Os₂B₃ [P6₃/mmc, No. 194]; HSE06; volume of the unit cell (10 atoms): 94.31 Å³
MgIr₂Ga [P4/mmm, No. 123]; r²SCAN; cell volume (4 atoms): 56.80 Å³; volume per atom: 14.20 Å³
Pb₅Si₂C [P3m1, No. 156]; PBEsol; conventional cell volume: 208.9 Å³; number of atoms in the cell: 8
Ca₂SeH₂ [I4/mmm, No. 139]; LDA; unit cell volume: 156.6 Å³; number of atoms in the cell: 10
MoAlB₄ [P6/mmm, No. 191]; MACE-MPA-0 (machine-learned potential); unit cell volume: 52.34 Å³; number of atoms in the cell: 6; volume per atom: 8.723 Å³
Cs₂CoCl₄ [Pnma, No. 62]; r²SCAN+U+rVV10; cell volume V: 899.6 Å³; number of atoms in the cell: 28; volume per atom: 32.13 Å³
LaYNb₂O₈ [C2, No. 5]; MACE-MPA-0+D3(BJ) (machine-learned potential); unit cell volume (Z = 2): 318.7 Å³
PbZn3Se3Te [R3m]; r²SCAN+rVV10; unit cell volume (hexagonal axes): 654.4 Å³; number of formula units Z: 3; volume per atom: 27.26 Å³
Pt₃TeSe₅ [P3m1, No. 156]; optB88-vdW; unit-cell volume: 203.2 Å³; number of atoms in the cell: 9
NiAs-type PtSb; r²SCAN; unit cell volume (4 atoms): 83.68 Å³; volume per atom: 20.92 Å³
rock salt PbSe; LDA; unit cell volume: 216.3 Å³; number of formula units Z: 4; volume per atom: 27.04 Å³
D022 Pd₃Tl; r²SCAN; unit cell volume: 132.2 Å³; number of formula units Z: 2
filled skutterudite CeRu₄P₁₂; revPBE+D3; unit-cell volume (Z = 2): 502.5 Å³
Co2AuSi2 [P4/mbm]; r²SCAN; unit-cell volume (Z = 2): 120.5 Å³
Cu3Pt [Pm-3m]; PET-MAD-S 1.6 (machine-learned potential); cell volume (Z = 1): 50.05 Å³
MnTe2 [P-3m1]; r²SCAN+rVV10; cell volume (Z = 1): 79.14 Å³